Computed values

At the PET-OMat-S+D3(BJ) (machine-learned potential) level, Al8P3As4Sb in Pm, No. 6 shows a cell volume of 359.7 Å³ and a number of formula units Z of 1. At the r²SCAN level, CsIr(PO4)2 in C2/m, No. 12 shows a unit cell volume (Z = 2) of 368.4 Å³. According to r²SCAN, Sc5Cu2Al4 in Pbam, No. 55 has a cell volume V of 399.7 Å³ and a number of atoms in the cell of 22. At the LAK level, TaRu3 in Pm-3m, No. 221 shows a cell volume of 60.58 Å³ and a number of atoms in the cell of 4. At the PET-OMat-S+D3(BJ) (machine-learned potential) level, In3Ga2Al2Sb7 in R3m, No. 160 shows a volume of the unit cell (hexagonal axes, 42 atoms) of 1324 Å³. At the GGA-PBEsol level, YAlTaNbO8 in P2, No. 3 shows a cell volume V of 136.8 Å³ and a number of atoms in the cell of 12. According to PBE+U, ScCd3MnO6 in R-3c, No. 167 has a cell volume (hexagonal axes, Z = 6) of 826.3 Å³. According to r²SCAN+SOC, TaZrSe2 in P63/mmc, No. 194 has a conventional cell volume of 174.4 Å³, a number of formula units Z of 2 and a volume per atom of 21.80 Å³. According to r²SCAN, Cu8Hg3Ge4RuTe8S8 in Imm2, No. 44 has a unit cell volume (Z = 2) of 1507 Å³ and a volume per atom of 23.54 Å³. At the r²SCAN level, Zn3SSe2 in Cc, No. 9 shows a volume of the conventional unit cell (24 atoms) of 518.9 Å³ and a volume per atom of 21.62 Å³. According to PET-MAD-S 1.6 (machine-learned potential), ScPb2SbS6 in Fm-3m, No. 225 has a unit cell volume of 957.9 Å³ and a number of formula units Z of 4. At the MACE-MPA-0 (machine-learned potential) level, IrCo3Ni in R3m shows a unit-cell volume (hexagonal axes) of 179.4 Å³ and a number of formula units Z of 3. At the GGA-PBEsol level, PdCo3GeSi3 in R3 shows a cell volume V (hexagonal axes, 24 atoms) of 281.1 Å³ and a volume per atom of 11.71 Å³. According to MACE-MPA-0 (machine-learned potential), TiGe2O6 in C2, No. 5 has a volume of the conventional unit cell of 294.0 Å³ and a number of formula units Z of 2. At the r²SCAN level, Al2Ru in P4/mmm, No. 123 shows a conventional cell volume (3 atoms) of 49.97 Å³. At the r²SCAN level, Co2Pt6B in Fm-3m, No. 225 shows a unit cell volume of 511.6 Å³, a number of atoms in the cell of 36 and a volume per atom of 14.21 Å³. At the MACE-MPA-0 (machine-learned potential) level, Ti2SiGe in C2/m, No. 12 shows a unit cell volume of 122.8 Å³ and a number of formula units Z of 2. According to r²SCAN+rVV10, Sc2Au3P4 in P21/c has a unit cell volume of 1473 Å³ and a number of atoms in the cell of 72. At the HSE level, AuBiO2 in P21/m, No. 11 shows a unit-cell volume of 142.8 Å³ and a number of formula units Z of 2. According to LDA, MnGaSe2Br in P2/m, No. 10 (remark: not the ground state) has a cell volume of 112.6 Å³ and a number of atoms in the cell of 5. At the r²SCAN level, TiGeSi2O8 in P3, No. 143 shows a volume of the unit cell of 212.4 Å³ and a number of formula units Z of 1. According to GGA-PBEsol, Sr4AgCu3 in Pmm2 has a volume of the unit cell (8 atoms) of 223.2 Å³. According to GGA-PBE, Ta3NbAs3P in C2 has a unit cell volume of 275.4 Å³, a number of formula units Z of 2 and a volume per atom of 17.21 Å³. At the r²SCAN level, HfMn6Ge6 in P6/mmm, No. 191 shows a volume of the unit cell (Z = 1) of 182.5 Å³ and a volume per atom of 14.04 Å³. According to r²SCAN+rVV10, CuSc2TeO6 in Cm, No. 8 has a conventional cell volume of 1912 Å³ and a number of atoms in the cell of 160. According to r²SCAN, NbVTi2Si4 in Pmmm has a unit cell volume (Z = 1) of 114.9 Å³ and a volume per atom of 14.36 Å³. According to GGA-PBE, Co2Pd3As in C2/m, No. 12 has a volume of the unit cell of 336.7 Å³ and a number of atoms in the cell of 24. According to r²SCAN, MoOsB4 in P-6m2, No. 187 has a unit-cell volume of 55.26 Å³, a number of atoms in the cell of 6 and a volume per atom of 9.210 Å³. At the r²SCAN level, NdIr4B4 in P42/n, No. 86 shows a volume of the conventional unit cell of 232.9 Å³ and a number of formula units Z of 2. According to r²SCAN+U, Rb6ZnFeO5 in Cm, No. 8 has a volume of the conventional unit cell of 585.0 Å³ and a number of atoms in the cell of 26. According to revTPSS, Ni6GaSi in P4/mmm has a unit cell volume (8 atoms) of 84.86 Å³. At the GGA-PBE level, Li3PSeS3 in Cm, No. 8 shows a unit cell volume (Z = 2) of 330.9 Å³ and a volume per atom of 20.68 Å³.